Calculated properties

CoLaSb₂ (space group P4/nmm) | DFT (LDA) | unit cell volume: 182.8 Å³ | number of atoms in the cell: 8 | volume per atom: 22.85 Å³
Y₃O (space group P6₃22) | SevenNet-l3i5 (machine-learned potential) | unit cell volume (8 atoms): 175.7 Å³ | volume per atom: 21.97 Å³